Calculated properties

Compound & Symmetry & Method & Result \\
\hline
C7Sn & #8 & DFT (r2SCAN) & unit cell volume 167.3 Å³; number of formula units Z 2 \\
YNi3ZnAl & #10 & HSE12s+SOC & cell volume V 87.93 Å³; number of formula units Z 1 \\
CdZnSeTe & R3m & DFT (LDA) & cell volume (hexagonal axes) 328.9 Å³; number of formula units Z 3 \\
Ta5Ru & #65 & DFT (r2SCAN) & unit cell volume (12 atoms) 205.2 Å³ \\
ZrTaF6 & #225 & DFT (r2SCAN) & cell volume 572.0 Å³; number of atoms in the cell 32 \\
Cs2Tl4SbF9 & #8 & r2SCAN+rVV10 & volume of the conventional unit cell (32 atoms) 661.4 Å³; volume per atom 20.67 Å³ \\
Mg3Be2Mo2N6 & #164 & DFT (r2SCAN) & unit-cell volume (13 atoms) 114.9 Å³ \\
WAlC2 & #156 & hybrid DFT (HSE06) & unit cell volume (4 atoms) 50.09 Å³; volume per atom 12.52 Å³ \\
RbMg2Sb2 & I4/mmm & DFT (r2SCAN) & unit cell volume 313.0 Å³; number of formula units Z 2; volume per atom 31.30 Å³ \\
CaPbN2 & #122 & DFT (r2SCAN) & unit cell volume 277.6 Å³; number of atoms in the cell 16; volume per atom 17.35 Å³ \\
GdVC2 & #194 & DFT (r2SCAN) & unit cell volume 98.88 Å³; number of atoms in the cell 8 \\
Ba2NiPdO6 & #164 & PET-OMAD-S (machine-learned potential) & volume of the conventional unit cell 138.4 Å³; number of atoms in the cell 10 \\